Simulation summary

Cd6Be2Se5Te3 (space group P3m1) | r²SCAN0 | unit-cell volume 444.8 Å³ | number of formula units Z 1
Sr2ScNbO6 (space group P4/mmm) | PBEsol | unit-cell volume (Z = 1) 131.1 Å³
NaGe5 (space group P-421m) | PET-OMat-S (machine-learned potential) | unit-cell volume 259.9 Å³ | number of formula units Z 2
InAl2Ga4P4Sb3 (space group Cm) | HSE06 | unit-cell volume 684.4 Å³ | number of formula units Z 2 | volume per atom 24.44 Å³